stishovite (silica) in No. 136 by HSE06 → cell volume (Z = 2) 46.51 Å³
Sc4La in No. 139 by PET-OMat-S (machine-learned potential) → unit-cell volume 270.4 Å³, number of formula units Z 2
La2Zr2O7 in Fd-3m by r2SCAN → unit cell volume (88 atoms) 1265 Å³
2H-copper gallium oxide in No. 194 by PET-OMAD-S (machine-learned potential) → unit cell volume (8 atoms) 87.27 Å³
ZnAgAsO4 in No. 82 by HSE06 → cell volume 213.1 Å³, number of atoms in the cell 14, volume per atom 15.22 Å³
CoPdCl4 in C2/c by r²SCAN+U+rVV10 → unit-cell volume 535.2 Å³, number of atoms in the cell 24
Pb2Ag5O6 in No. 162 by r2SCAN → volume of the conventional unit cell (13 atoms) 198.5 Å³
anti-K2NiF4-type Bi2Ca4O by r²SCAN+rVV10 → cell volume V (14 atoms) 365.2 Å³
CuTiGe2 in No. 164 by r2SCAN → unit-cell volume 65.68 Å³, number of formula units Z 1
cobalt monoboride in No. 62 by HSE06+D3 → unit cell volume 57.68 Å³, number of atoms in the cell 8, volume per atom 7.210 Å³
rock salt silver chloride by PBE → cell volume V (8 atoms) 174.5 Å³
Sc5Bi4S in I4/mmm by r2SCAN → unit cell volume (Z = 2) 507.3 Å³
Rh2LuB2 in No. 139 by r2SCAN → unit cell volume 126.1 Å³, number of atoms in the cell 10
Mg4Rh7P6 in Im-3m by r2SCAN → unit cell volume (34 atoms) 483.5 Å³
Pb2CaSrO6 in No. 121 by vdW-DF-cx → volume of the conventional unit cell 295.4 Å³, number of atoms in the cell 20, volume per atom 14.77 Å³
YAg2 in I4/mmm by MS2 → volume of the conventional unit cell (6 atoms) 125.3 Å³
CuY2Mg in No. 65 by r²SCAN+rVV10 → unit cell volume (8 atoms) 193.2 Å³
CuMgP in No. 189 by r2SCAN → volume of the unit cell (Z = 3) 131.2 Å³
ZnCaSi in No. 194 by optPBE-vdW → cell volume V (Z = 2) 128.6 Å³, volume per atom 21.43 Å³
Mo4Co3 in P6/mmm by SOGGA → conventional cell volume 89.78 Å³, number of atoms in the cell 7
Y5Si3C in P63/mcm by MACE-MPA-0 (machine-learned potential) → unit cell volume (Z = 2) 395.4 Å³
vacancy-ordered double perovskite rubidium hexabromostannate by revPBE → unit-cell volume (Z = 4) 1507 Å³, volume per atom 41.85 Å³
RuZrGe2Si2 in No. 5 by PBEsol → unit cell volume (12 atoms) 181.0 Å³, volume per atom 15.08 Å³
TaNb4CN4 in No. 187 by PBEsol → unit cell volume (10 atoms) 107.6 Å³
ZnHgF4 in No. 65 by r2SCAN → volume of the unit cell 168.2 Å³, number of atoms in the cell 12
Ga4PAs3 in Amm2 by PET-OMAD-S (machine-learned potential) → conventional cell volume (16 atoms) 352.4 Å³
Sn2MgSrSe4 in No. 65 by r2SCAN → unit cell volume 422.5 Å³, number of formula units Z 2
Co2WCl7 in Pm by r²SCAN+U → cell volume V (Z = 2) 562.8 Å³
Ti4CO3 in No. 221 by r2SCAN → cell volume 78.32 Å³, number of formula units Z 1, volume per atom 9.790 Å³
CdHf2C in No. 166 by HSE06 → volume of the unit cell (hexagonal axes, 12 atoms) 211.3 Å³
K7Rb3S5 in No. 5 by r2SCAN → cell volume V 1063 Å³, number of atoms in the cell 30, volume per atom 35.44 Å³
tungsten diboride in No. 59 by PBE → unit cell volume (6 atoms) 57.66 Å³, volume per atom 9.610 Å³